DFT-r2SCAN predicts that Ag5Bi2O6 [P-31m] has a site moments (O) of 0.06 μB.
r2SCAN+rVV10 gives the cesium rubidium niobium iodide CsRbNbI6 [#5] a site moments (Nb) of 0.79 μB.